DFT results

With DFT-r2SCAN, we obtain for the Sc-Ni-Cu-Ga compound Sc3Ni2CuGa3 (space group P-62m) a total magnetic moment per formula unit of 0.00 μB.
With r2SCAN+rVV10, we obtain for KFe2Se3 (potassium iron selenide) (space group Cmcm) a total magnetic moment of 0.00 μB/formula unit.